* Ca2Pd6P in C2/m, No. 12: r2SCAN principal component of the electric field gradient at the calcium site 0.71 ×10²¹ V/m², Ca-site field-gradient asymmetry parameter 0.60, abs(CQ) for Ca 0.702 MHz, max. NQR freq. (Ca) 0.145 MHz, principal component of the electric field gradient at the phosphorus site -3.38 ×10²¹ V/m², P-site field-gradient asymmetry parameter 0.60
* Ac(CN2)F in P21/m: r2SCAN principal component of the electric field gradient at the actinium site 28.4 ×10²¹ V/m², Ac-site field-gradient asymmetry parameter 0.05, principal component of the electric field gradient at the carbon site -4.13 ×10²¹ V/m², C-site field-gradient asymmetry parameter 0.01, principal component of the electric field gradient at the fluorine site -1.96 ×10²¹ V/m², F-site field-gradient asymmetry parameter 0.70
* Ga2ThCl6 in P21/c, No. 14: r2SCAN+rVV10 principal component of the electric field gradient at the gallium site -0.62 ×10²¹ V/m², Ga-site field-gradient asymmetry parameter 0.56, abs(CQ) for Ga 2.56 MHz, max. NQR freq. (Ga) 1.35 MHz, principal component of the electric field gradient at the thorium site 21.8 ×10²¹ V/m², Th-site field-gradient asymmetry parameter 0.41
* Pt2CuAu in R-3m, No. 166: r2SCAN principal component of the electric field gradient at the copper site -2.55 ×10²¹ V/m², Cu-site field-gradient asymmetry parameter 0.00, abs(CQ) for Cu 13.6 MHz, max. NQR freq. (Cu) 6.79 MHz
* Sr13Si14O in C2/m, No. 12: r2SCAN principal component of the electric field gradient at the oxygen site -3.78 ×10²¹ V/m², O-site field-gradient asymmetry parameter 0.68, abs(CQ) for O 2.34 MHz, max. NQR freq. (O) 0.653 MHz
* Ca(N3)2·2H2O in P21/c, No. 14: r2SCAN+rVV10 principal component of the electric field gradient at the calcium site 1.62 ×10²¹ V/m², Ca-site field-gradient asymmetry parameter 0.17, abs(CQ) for Ca 1.60 MHz, max. NQR freq. (Ca) 0.342 MHz
* Y5CuAg4 in P4/mmm, No. 123: r2SCAN principal component of the electric field gradient at the copper site 0.54 ×10²¹ V/m², Cu-site field-gradient asymmetry parameter 0.00, abs(CQ) for Cu 2.89 MHz, max. NQR freq. (Cu) 1.45 MHz
* RaSrMnAmO6 in F-43m, No. 216: r2SCAN+U principal component of the electric field gradient at the radium site 1.03 ×10²¹ V/m², Ra-site field-gradient asymmetry parameter 0.00, principal component of the electric field gradient at the strontium site 0.25 ×10²¹ V/m², Sr-site field-gradient asymmetry parameter 0.00, abs(CQ) for Sr 1.86 MHz, max. NQR freq. (Sr) 0.310 MHz